Calculated properties

## HgLi2S3SeSi in Cm, No. 8
r²SCAN results
lowest optical phonon at the zone centre (negative if imaginary): 47.60 cm⁻¹
mean electronic relative permittivity: 5.405
long-wavelength refractive index (mean over directions): 2.325

## In2RuY8 in C2/m, No. 12
r²SCAN results
states at the Fermi level per eV per atom of its element (Y 4d): 0.79
states at the Fermi level per eV per atom of its element (Ru 4d): 0.24
states at the Fermi level per eV per atom of its element (In 5s): 0.016
states at the Fermi level per eV per atom of its element (In 5p): 0.20

## CuMgY2 in P4/mmm, No. 123
r²SCAN results
nearest neighbours (Y–Cu): 2.99 Å
nearest neighbours (Y–Mg): 3.39 Å

## disilver trioxide in Fdd2, No. 43, -1% biaxial strain in the (100) plane
PBEsol results
lowest optical phonon at the zone centre (negative if imaginary): 104.9 cm⁻¹

## Cr3Mn3O16W2 in P1, No. 1
r2SCAN+U results
sizes of spin moments (with spin-orbit coupling, Cr): 2.39 μB
net spin moment (with spin-orbit coupling): 18.99 μB per formula unit

## Cs6Fe2O5 in Cm, No. 8
r2SCAN+U+rVV10 results
bulk over shear modulus: 3.33
longitudinal sound speed: 3.03 km/s
transverse sound speed: 1.40 km/s
mean sound speed: 1.58 km/s
Debye temperature: 161 K
minimum lattice thermal conductivity: 0.38 W/(m K)

## Ba6CsHfO18Ru4 in P-3m1, No. 164
r2SCAN+rVV10 results
bulk modulus: 72 GPa

## RuTa5 in P4/mmm, No. 123
r²SCAN results
width of hyperbolic range: 0.00 eV
mean interband ε2 from 800 to 2500 nm: 40

## AsOYZn in P4/nmm, No. 129, at 600 K
r²SCAN results
median speed (heat carriers along the best direction): 2.1 km/s
median lifetime (heat carriers along the best direction): 2.1 ps

## AgN2O6Rb in P21/c, No. 14
r2SCAN+SOC results
valence spin splitting: 0.00 meV
valence spin splitting coefficient α: 0.00 eV Å
conduction spin splitting: 0.00 meV
conduction spin splitting coefficient α: 0.00 eV Å

## W2Zr in Fd-3m, No. 227
PBEsol+SOC results
electron phonon coupling lambda: 0.22
three lowest branches share of lambda: 18 %
superconducting temperature: 0.00 K
superconducting temperature anisotropic: 0.00 K
Sommerfeld coefficient with phonon enhancement: 4.1 mJ/(K² mol of formula units)
states of both spins at Fermi level: 0.47 per eV per atom
experimental value: superconducting temperature = 2.16 K

## Co8Nb3Zr in P3m1, No. 156
r²SCAN results
states at the Fermi level: 0.83 per eV per atom

## tin(IV) chloride in P21/c, No. 14
r2SCAN+rVV10 results
energy above hull: 0.0 meV/atom
cohesive energy: 2.93 eV/atom
density: 2.90 g/cm³
formation energy with spin-orbit coupling: -1.180 eV/atom

## HfPbS3 in Pnma, No. 62
r²SCAN results
bulk modulus: 32 GPa

## Ga2Sc in Imma, No. 74
r²SCAN results
plasma energy: 4.4 eV
root mean square Fermi speed: 0.49 ×10⁶ m/s
states of both spins at Fermi level: 0.54 per eV per atom
electron phonon coupling lambda: 0.42
transport electron phonon coupling: 0.46
phonon energy below which half of the transport coupling lies: 18 meV

## Ir2Ti3W in Cmmm, No. 65
r²SCAN results
colour CIELAB (L*): 84
colour CIELAB (a*): -2
colour CIELAB (b*): 5
colour CIELAB (C*): 5

## BaCuLaS2Se in Cmcm, No. 63, P incorporated on the Se sublattice, 1 in 6
PET-OMat-S (machine-learned potential) results
substitution energy: 1.57 eV

## RbAmPo2 in R-3m
r2SCAN+rVV10 results
nearest neighbours (Am–Po): 3.24 Å
nearest neighbours (Rb–Po): 3.71 Å

## Cu3GaPt4 in I4/mmm, No. 139
r²SCAN results
mean interband ε2 from 800 to 2500 nm: 33

## GaGeMoO6 in P42nm, No. 102, at 300 K
r2SCAN+U results
lattice thermal conductivity within one 100 nm grain (a): 10 W/(m K)
lattice thermal conductivity within one 100 nm grain (b): 10 W/(m K)
lattice thermal conductivity within one 100 nm grain (c): 11 W/(m K)

## Ti3ZnZr in P-1, No. 2
r²SCAN results
electrons per atom (filled shells, Zr 4d): 3.3
band centre from the Fermi level (filled shells, Zr 4d): -1.25 eV
electrons per atom (filled shells, Ti 3d): 3.0
band centre from the Fermi level (filled shells, Ti 3d): -1.09 eV
electrons per atom (filled shells, Zn 3d): 9.9
band centre from the Fermi level (filled shells, Zn 3d): -7.02 eV

## InNi2Zn3 in P6/mmm, No. 191
r²SCAN results
permittivity at 633 nm (ε1): 9.2
permittivity at 633 nm (ε2): 14

## BiCdF8Sb in Cm, No. 8
HSE06+D3(BJ) results
lowest optical phonon at the zone centre (negative if imaginary): 64.86 cm⁻¹

## PdPtZr2 in Amm2, No. 38
r²SCAN results
states at the Fermi level: 0.41 per eV per atom

## MoO5Y2 in Pnma, No. 62
r2SCAN+U results
nearest neighbours (Mo–O): 2.07 Å
nearest neighbours (Y–O): 2.33 Å

## Ca2Na3S6U in C2/m, No. 12
HSE06 results
calculated least direct gap: 3.01 eV

## ThIrSi3 in I4mm
r²SCAN results
states at the Fermi level: 0.35 per eV per atom

## H9Mn2Rb3 in R-3c, No. 167
r2SCAN shifted to the HSE06 gap results
calculated onset above band gap: 0.00 eV
onset of direct absorption at 10 per μm: 2.61 eV
direct absorption at 589 nm: 0.00 per μm
efficiency of an ideal solar cell 0.5 μm thick by direct absorption: 11.8 %

## HgO5PRb3 in Cm, No. 8
r²SCAN results
remark: without LO-TO splitting
highest zone-center phonon: 1074 cm⁻¹

## Al2Ba2Ge2Sr in Immm, No. 71
r²SCAN results
mean Bader basin volume (Ba): 31.9 Å³
mean Bader basin volume (Sr): 21.7 Å³
mean Bader basin volume (Al): 20.3 Å³
mean Bader basin volume (Ge): 42.7 Å³

## Zr5Sb in Cmmm
r²SCAN results
remark: metallic, and in good metals electrons carry most of the heat
bulk over shear modulus: 2.98
longitudinal sound speed: 4.53 km/s
transverse sound speed: 2.18 km/s
mean sound speed: 2.45 km/s
Debye temperature: 258 K
minimum lattice thermal conductivity: 0.62 W/(m K)

## MgSnTi2 in P4/mmm, No. 123
r²SCAN results
resistivity times mean free path along worst axis: 31.0 ×10⁻¹⁶ Ω m²